DFT results

| Crystal | Symmetry | Functional | Density of states at the Fermi energy [per eV per atom] |
|---|---|---|---|
| La4NiSe3 | P2/c | r²SCAN+rVV10 | 0.50 |
| Sr2Rh4ZnSb3 | P-4m2 | r2SCAN | 0.66 |